Calculated properties

According to rVV10, C₄H₃N₃ (space group Pc, #7) (at a pressure of 3 GPa) has a lowest zone-center optical phonon frequency (negative if imaginary) of 78.58 cm^-1. According to DFT-r2SCAN, Al2WO6 (space group P-31m) (-1.2% biaxial strain in the (0001) plane) has a lowest zone-center optical phonon frequency (negative if imaginary) of 270.5 cm^-1, a mean clamped-ion dielectric constant of 4.827, a long-wavelength index of refraction (isotropic average) of 2.197 and a birefringence n_∥ − n_⊥ relative to the optic axis of 0.178. At the DFT-PBEsol level, NaLiCdTiO₄ (space group I-4, #82) ((001) plane strained biaxially by +1.5%) shows a lowest zone-center optical phonon frequency (negative if imaginary) of 133.1 cm^-1, a mean clamped-ion dielectric constant of 3.648, a long-wavelength index of refraction (isotropic average) of 1.910 and a birefringence n_∥ − n_⊥ relative to the optic axis of 0.050. At the PET-MAD-S 1.6 (machine-learned potential) level, ordered Sc₀.₅Ga₀.₂₅Al₀.₂₅N (space group P4/mmm, #123) shows a lowest zone-center optical phonon frequency (negative if imaginary) of 108.1 cm^-1. At the PET-OMat-S (machine-learned potential) level, AlP (aluminium phosphide) (space group P4₂/mnm, #136) (in the AlAs lattice) shows a lowest zone-center optical phonon frequency (negative if imaginary) of 80.70 cm^-1. According to DFT-PBEsol, ordered Sr₀.₅Ca₀.₅S (space group R-3m, #166) has a lowest zone-center optical phonon frequency (negative if imaginary) of 130.8 cm^-1, a mean clamped-ion dielectric constant of 5.039, a κ_ph(300 K) perpendicular to the c axis of 9.385 W/(m·K), a long-wavelength index of refraction (isotropic average) of 2.245 and a birefringence n_∥ − n_⊥ relative to the optic axis of 0.004. According to DFT-PBEsol, NaInSnF₆ (space group P312, #149) ((0001) plane strained biaxially by -0.5%) has a lowest zone-center optical phonon frequency (negative if imaginary) of 51.16 cm^-1. At the DFT-PBEsol level, VAu₄ (space group I4/mmm, #139) shows a lowest zone-center optical phonon frequency (negative if imaginary) of 46.91 cm^-1. At the DFT-PBEsol level, MgB₂GeO₆ (space group R-3, #148) ((11-20) in-plane biaxial strain of +4.5%, no out-of-plane cell relaxation) shows a lowest zone-center optical phonon frequency (negative if imaginary) of 189.3 cm^-1, a mean clamped-ion dielectric constant of 3.433 and a long-wavelength index of refraction (isotropic average) of 1.853. According to PET-MAD-S 1.6 (machine-learned potential), CdPbSnSe₃ (space group P3m1, #156) has a lowest zone-center optical phonon frequency (negative if imaginary) of 45.99 cm^-1. At the MACE-MPA-0 (machine-learned potential) level, Zr₂Al (space group I4/mcm, #140) (+4.5% uniaxial deformation along [100], cell otherwise fixed) shows a lowest zone-center optical phonon frequency (negative if imaginary) of 27.07 cm^-1. According to DFT-r2SCAN, PdO₂F (space group C222₁, #20) has a lowest zone-center optical phonon frequency (negative if imaginary) of 126.4 cm^-1. According to DFT-r2SCAN, Ta₂Nb₂CN (space group P3m1, #156) ((11-20) plane strained biaxially by +2%) has a lowest zone-center optical phonon frequency (negative if imaginary) of 65.15 cm^-1. At the PET-OMAD-S (machine-learned potential) level, ordered ZrTa₀.₅Nb₀.₅O₄F (space group P2, #3) ((001) in-plane biaxial strain of +2.25%, no out-of-plane cell relaxation) shows a lowest zone-center optical phonon frequency (negative if imaginary) of 96.32 cm^-1. At the DFT-HSE06 level, β-zinc molybdate (+3% axial strain in the [001] direction) shows a lowest zone-center optical phonon frequency (negative if imaginary) of 73.40 cm^-1. At the DFT-PBEsol level, anti-CdI2-type tantalum hemicarbide ((11-20) plane strained biaxially by +0.8%) shows a lowest zone-center optical phonon frequency (negative if imaginary) of 122.8 cm^-1.